Calculated properties

DFT-PBEsol run on Al1 N2 Y1 (space group P3m1, trigonal) finished: lowest Γ-point phonon frequency excluding acoustic modes (imaginary reported as negative) = 169.9 1/cm, average high-frequency dielectric constant = 6.224, mean long-wavelength refractive index = 2.495, optical birefringence (extraordinary minus ordinary) = -0.138